PbTa6C3Ge4 (space group R3m) by PET-MAD-S 1.6 (machine-learned potential) → volume of the conventional unit cell (hexagonal axes, Z = 3) 749.0 Å³
ScNi₂B₂C (space group I4/mmm) by r2SCAN meta-GGA → volume of the conventional unit cell 120.3 Å³, number of atoms in the cell 12, volume per atom 10.02 Å³
Ti4GaSn (space group P-6m2) by DFT-LDA → volume of the conventional unit cell 96.91 Å³, number of formula units Z 1, volume per atom 16.15 Å³
Bi₂Sb₂S₃ (space group R-3m) by vdW-DF3-opt2 → volume of the conventional unit cell (hexagonal axes, 21 atoms) 574.1 Å³, volume per atom 27.34 Å³
Bi₂O(SeO₃)(SeO₄) (space group P-1) by HSE06+D3 → volume of the conventional unit cell (24 atoms) 346.1 Å³, volume per atom 14.42 Å³
Nb3ReCo2 (space group Fmm2) by r2SCAN meta-GGA → volume of the conventional unit cell (Z = 4) 354.0 Å³
B2 ScPt (space group Pm-3m) by GGA-PBE → volume of the conventional unit cell 36.07 Å³, number of formula units Z 1
BaAgBiS₃ (space group P2₁/m) by GGA-PBEsol → volume of the conventional unit cell (12 atoms) 304.5 Å³
In (space group Im-3m) by RPBE → volume of the conventional unit cell 58.38 Å³, number of atoms in the cell 2
CaMg₂Hg₃O₆ (space group C2/m) by revPBE0 → volume of the conventional unit cell (24 atoms) 360.1 Å³, volume per atom 15.00 Å³
ZnSnO (space group P3m1) by r2SCAN+rVV10 → volume of the conventional unit cell 1313 Å³, number of atoms in the cell 78
TaMoC2 (space group C2/m) by GGA-PBEsol → volume of the conventional unit cell 253.9 Å³, number of formula units Z 6
ordered FrRb₃Te₁.₅Se₀.₅ (space group Fmm2) by GGA-PBEsol → volume of the conventional unit cell (48 atoms) 2415 Å³
IrBe₃ (space group Immm) by r2SCAN meta-GGA → volume of the conventional unit cell (8 atoms) 76.40 Å³
zincblende CdSe (space group F-43m) by vdW-DF2 → volume of the conventional unit cell 258.4 Å³, number of atoms in the cell 8
AuBiNCl (space group R3m) by rVV10 → volume of the conventional unit cell (hexagonal axes) 264.1 Å³, number of formula units Z 3, volume per atom 22.01 Å³